Computed values

## Fd-3m LaNi2(100) on P63mc ZnO(10-10)
r²SCAN+rVV10 results
shortest distance across: 2.24 Å

## La₂NiPtO₆ in C2/m
r²SCAN+U and HSE06 results
highest polar longitudinal frequency: 688 cm-1

## NiSn in Pbam
r2SCAN results
bulk modulus: 130 GPa

## KLuTe₂ in R3̄m
r²SCAN+rVV10 results
energy above hull: 0.0 meV/atom
cohesive energy: 4.20 eV/atom
density: 5.78 g/cm³
formation energy with spin-orbit coupling: -1.565 eV/atom

## Mg3Pd4Sn2 in P-3m1
r2SCAN results
mean Bader charge (Mg): 1.58 e
mean Bader charge (Pd): -1.20 e
mean Bader charge (Sn): 0.04 e

## Rh₂PdZn₃ in P4/mmm
PBEsol results
lowest optical phonon at the zone centre (negative if imaginary): 108.1 cm⁻¹

## Li₄SrP₂ in R3̄m, carbon substituting for phosphorus
r²SCAN with HSE06 band edges results
zero phonon line (hole capture at charge -1): 0.97 eV
relaxation energy (hole capture at charge -1): 0.43 eV
mean phonon energy (hole capture at charge -1): 38 meV
lower bound on the Huang Rhys factor (hole capture at charge -1): 11.4
classical barrier to nonradiative capture (hole capture at charge -1): 0.18 eV
emission peak if radiative (hole capture at charge -1): 0.55 eV

## Ca4RhZn in C2/c
r2SCAN results
plasma frequency: 2.73 eV
rms Fermi velocity: 3.83 ×10⁵ m/s
resistivity times mean free path: 26.9 ×10⁻¹⁶ Ω m²
lowest plasma frequency: 2.32 eV
highest plasma frequency: 3.40 eV
resistivity times mean free path along best axis: 18.6 ×10⁻¹⁶ Ω m²

## CaZrSe₃ in P6₃/mmc
r²SCAN+rVV10 results
electrons per atom (filled shells, Zr 4d): 2.8
electrons per atom (filled shells, Se 4p): 4.8
band centre from the Fermi level (filled shells, Se 4p): -2.71 eV

## TlBi₂NiO₆ in R3
HSE06 results
sizes of the largest moments within atomic spheres (Ni): 1.75 μB
sizes of the largest moments within atomic spheres (O): 0.20 μB
sizes of the largest moments within atomic spheres (Bi): 0.10 μB

## ordered Rb₁.₅K₀.₅RhO₃ in C2/m
HSE06 results
computed least direct gap: 2.14 eV

## Pt2CuZn4 in P21/c
r2SCAN results
interband ε2 (3 eV): 11
interband ε2 (5 eV): 6.3

## VWO₄ in Pbcn
r²SCAN+U results
resistivity times mean free path along worst axis: 846 ×10⁻¹⁶ Ω m²
spin polarisation of current: 100 %

## K₄NiP₂S₈ in P1̄
LDA results
volume: 23.4 Å³/atom

## CuGe3Se4 in R-3m
r²SCAN+rVV10 results
shear modulus: 17 GPa
Young's modulus: 44 GPa

## Ac₅Si₃ in P6₃/mcm
r2SCAN results
density: 7.38 g/cm³
energy above competing phases: 53 meV/atom
cohesive energy: 4.47 eV/atom
states at Fermi level: 0.80 per eV per atom

## YRhGa₆ in P4/mmm
r2SCAN results
unscreened plasma energy of free electrons: 5.40 eV
least unscreened plasma energy over polarisations: 4.81 eV
lowest plasmon: 14.57 eV
plasmonic quality −ε1/ε2 at 633 nm: 0.03
sunlight absorbed by an opaque piece: 37 %
daylight through a 10 nm film: 18 %

## a-(HfO₂)₀.₃₁₃(Al₂O₃)₀.₁₁₇(ZrO₂)₀.₂₃₅(TeO₂)₀.₃₃₅
r²SCAN with HSE06's shift results
remark: a learned potential made the glass
computed Tauc gap: 4.258 eV
refractive index at 633 nm: 2.055

## AgSb₂TeS₃ in R3̄m
HSE06 results
computed band gap: 0.00 eV

## Rb2BaGeBr6 in P21/c
r²SCAN+rVV10 results
quadrupole coupling size (Ba): 8.90 MHz
highest NQR line (Ba): 4.45 MHz
field gradient Vzz (Ge): 0.86 ×10²¹ V/m²
field gradient's asymmetry (Ge): 0.18
quadrupole coupling size (Ge): 4.08 MHz
highest NQR line (Ge): 0.678 MHz

## Na₂Y₂SnS₆ in C2/m
r2SCAN results
computed band gap: 1.78 eV

## TeSO₅ in P1̄
r²SCAN+rVV10 results
hole density of states mass: 5.8 m_e
effective density of valence states at 300 K: 3.5e+20 per cm³
distance to the next valence band: 0.01 eV

## SrSbAs in P3m1
SevenNet-l3i5 (machine-learned potential) results
remark: doubtful
volume: 31.2 Å³/atom

## CuSbO₃F in P1̄, temp. 300 K
r2SCAN results
lattice thermal conductivity within one 100 nm grain (a): 5.7 W/(m K)
lattice thermal conductivity within one 100 nm grain (b): 4.3 W/(m K)
lattice thermal conductivity within one 100 nm grain (c): 5.4 W/(m K)